Computed values

We ran HSE06 hybrid DFT on Ga3InO6 (space group Cm) and found that its V/N is 11.8 Å³/atom.
We ran r2SCAN+U on Mn2O5Y2 (space group C2/m) and found that its V/N is 14.7 Å³/atom.
When H6NiPb (space group R-3m) (+2.4% biaxial strain in the (10-10) plane) is calculated with HSE06 hybrid DFT, the V/N is 9.4 Å³/atom.
We ran r2SCAN meta-GGA on BaMg2Sr3 (space group P4mm) and found that its V/N is 45.1 Å³/atom.
We ran r2SCAN meta-GGA on S9Sc8Se3Tl (space group Pm) and found that its V/N is 22.9 Å³/atom.
We ran DFT-LDA on BaO6SnW (space group P312) and found that its V/N is 15.3 Å³/atom.
We ran r2SCAN meta-GGA on BaCu2Si (space group P63/mmc) and found that its V/N is 21.2 Å³/atom.
We ran r2SCAN meta-GGA on Ba3Cu6Ge2Si (space group C2/c) and found that its V/N is 21.8 Å³/atom.
When Ag2CdO4 (space group I41/a) is calculated with PET-OMat-S+D3(BJ) (machine-learned potential), the V/N is 12.5 Å³/atom.
We ran HSE06 hybrid DFT on Mg4O5Zn (space group C2/m) and found that its V/N is 9.4 Å³/atom.
When AlIn2MgSr2 (space group P1) is calculated with HSE06 hybrid DFT, the V/N is 29.0 Å³/atom.
We ran r2SCAN meta-GGA on Cs3Sb2Tm (space group Ibam) and found that its V/N is 50.3 Å³/atom.
We ran MACE-MPA-0 (machine-learned potential) on InSSeTi (space group R3m) and found that its V/N is 21.7 Å³/atom.
When MoSe4Tl2 (space group P-62m) is calculated with r2SCAN meta-GGA, the V/N is 28.7 Å³/atom.
When BeScAlSe4 (space group I-4) is calculated with DFT (PBEsol), the V/N is 24.0 Å³/atom.
We ran r2SCAN meta-GGA on Mo14NbTi (space group Cmmm) and found that its V/N is 15.8 Å³/atom.
When Al2CuNi3 (space group Cmmm) is calculated with r2SCAN meta-GGA, the V/N is 11.5 Å³/atom.
When Ti6VGa5 (space group P2/m) is calculated with r2SCAN meta-GGA, the V/N is 15.6 Å³/atom.
When La2Ag2SnSi (space group P3m1) is calculated with r2SCAN meta-GGA, the V/N is 25.3 Å³/atom.
We ran r2SCAN+rVV10 on CsPrS4Ti (space group P21/m) and found that its V/N is 29.0 Å³/atom.
We ran r2SCAN meta-GGA on CoGe2MnNi2 (space group P3m1) and found that its V/N is 12.1 Å³/atom.
When CoPt2Ti (space group P4/mmm) is calculated with r2SCAN meta-GGA, the V/N is 14.0 Å³/atom.
We ran r2SCAN meta-GGA on Au6GaIn (space group P4/mmm) and found that its V/N is 17.8 Å³/atom.
We ran DFT (PBEsol) on V8Zn (space group I4/mmm) (-0.5% uniaxial strain along [100]) and found that its V/N is 13.0 Å³/atom.